Within mBEEF, B2 C1 Ho1 Ni2 in I4/mmm (remark: another spin order may be lower) is found to have a net moment of 3.93 μB/formula unit.
S5 Sn1 Y2 in Imm2 was studied in r²SCAN, where its net moment equals 0.00 μB/formula unit.
Ni7Cu3 in C2/m was studied in DFT-LDA, where its net moment equals 3.02 μB/formula unit.
Hf2 P1 S2 in P63/mmc was studied in r2SCAN+rVV10, where its net moment equals 0.00 μB/formula unit.
Co1 La2 O4 in I4/mmm was studied in GGA-PBE (remark: other calculations of this phase find no net moment), where its net moment equals 1.74 μB/formula unit.
Within r2SCAN+rVV10, F6 Li3 Tl1 in P21/c is found to have a net moment of 0.00 μB/formula unit.
Within r²SCAN, As3 Eu1 Ni5 in Cmcm is found to have a net moment of 0.00 μB/formula unit.
Fe2 Mn1 Ni1 in P4mm was studied in DFT-LDA (remark: doubtful; another spin order may be lower), where its net moment equals 2.59 μB/formula unit.
Y2Ta7Ir3B8 in Pmmm was studied in GGA-PBE, where its net moment equals 0.00 μB/formula unit.
Pd2 Ti3 Zn1 in P4mm was studied in r²SCAN, where its net moment equals 1.0 μB/formula unit.
Within DFT-LDA, Co11Pb3Si2 in P4/mmm (remark: another spin order may be lower) is found to have a net moment of 8.02 μB/formula unit.
Mn1 S1 in Cmc21 was studied in GGA-PBEsol, where its net moment equals 0.00 μB/formula unit.
Within r2SCAN+U+rVV10, Br3 In1 Ti1 in C2/m (remark: the magnetic order is undecided) is found to have a net moment of 2.0 μB/formula unit.
Within PBE+U, Ge1 Mn1 Na2 O5 in P4/nmm is found to have a net moment of 0.00 μB/formula unit.
Within r2SCAN+U, As1 Mn1 O6 Sc1 in P312 is found to have a net moment of 0.00 μB/formula unit.
Within r²SCAN, Hf5 Sb2 V1 in I4/mcm is found to have a net moment of 0.00 μB/formula unit.
Within GGA-PBE, Au5 Cu1 Ni6 in Pmm2 (remark: doubtful; another spin order may be lower) is found to have a net moment of 2.42 μB/formula unit.
Within DFT-LDA, Ga2 Mn1 S4 in P-3m1 (remark: not the ground state) is found to have a net moment of 4.80 μB/formula unit.
Within r2SCAN+U, Ca1 Fe1 O12 P3 Ti1 in R3c is found to have a net moment of 0.00 μB/formula unit.
Cl5 Rh1 Sr5 in C2/m was studied in r2SCAN+rVV10, where its net moment equals 0.00 μB/formula unit.
In1 Sc1 Te2 in R-3m was studied in HSE, where its net moment equals 0.00 μB/formula unit.
Al2 Au6 C3 V6 in P-3m1 was studied in r²SCAN, where its net moment equals 0.00 μB/formula unit.
Ni11V8O32 in P-1 was studied in r2SCAN+U (remark: the magnetic order is undecided), where its net moment equals 20.00 μB/formula unit.
Within r2SCAN+D4, Ga1 Hf1 Se3 in R-3 is found to have a net moment of 0.00 μB/formula unit.
Within r2SCAN+rVV10, Ag1 Ca2 Ga1 Te4 in I-42m is found to have a net moment of 0.00 μB/formula unit.
Within r²SCAN, Al2 Co3 V1 in P4/mmm (remark: other calculations of this phase find no net moment) is found to have a net moment of 2.27 μB/formula unit.
Cu5 La1 Si3 in Cmcm was studied in r²SCAN, where its net moment equals 0.00 μB/formula unit.
Within r²SCAN, Cr2 Mn1 Te4 V1 in P-1 (remark: the magnetic order is undecided) is found to have a net moment of 0.00 μB/formula unit.
Mn1 Pd1 in Pm-3m was studied in GGA-PBE (remark: not the ground state), where its net moment equals 4.52 μB/formula unit.
Within AM05+SOC, Co2 Fe2 Ga2 Ni1 Pt1 in P-4m2 (remark: another spin order may be lower) is found to have a net moment of 7.95 μB/formula unit.
La1 Ni1 O2 in C2/m was studied in r2SCAN+U, where its net moment equals 0.00 μB/formula unit.
Cd1 Pb3 Rh2 Th3 in P63mc was studied in r²SCAN, where its net moment equals 0.00 μB/formula unit.